According to DFT-r2SCAN, monoclinic Ba2Ag2Ga3 intermetallic (space group C2/m) has an unscreened free-carrier plasma energy ħω_p of 3.42 eV, a minimum unscreened plasma energy over polarizations of 3.11 eV, an energy of the lowest plasmon mode of 9.93 eV, a Q_LSP (−ε′/ε″) at 633 nm of 0.24, a solar absorptance of an opaque sample of 41 % and a daylight transmittance of a 10 nm film of 27 %.

According to DFT-r2SCAN, tetragonal Pd5SnSb (palladium tin antimonide) (space group P4/mmm) has an unscreened free-carrier plasma energy ħω_p of 4.41 eV, a minimum unscreened plasma energy over polarizations of 4.19 eV, a Q_LSP (−ε′/ε″) at 633 nm of 0.63, a solar absorptance of an opaque sample of 36 %, a daylight transmittance of a 10 nm film of 27 % and a hyperbolic bandwidth of 0.00 eV.

At the DFT-r2SCAN level, orthorhombic Ba2NiSn3 intermetallic (space group Fmmm) shows an unscreened free-carrier plasma energy ħω_p of 2.57 eV, a minimum unscreened plasma energy over polarizations of 1.37 eV, an energy of the lowest plasmon mode of 10.41 eV, a solar absorptance of an opaque sample of 56 %, a daylight transmittance of a 10 nm film of 37 % and a hyperbolic bandwidth of 0.00 eV.

According to DFT-r2SCAN, tetragonal Sr2Rh3IrSn4 intermetallic (space group P-4m2) has an unscreened free-carrier plasma energy ħω_p of 3.67 eV, a minimum unscreened plasma energy over polarizations of 2.29 eV, an energy of the lowest plasmon mode of 12.31 eV, a Q_LSP (−ε′/ε″) at 633 nm of 0.47, a solar absorptance of an opaque sample of 38 % and a daylight transmittance of a 10 nm film of 36 %.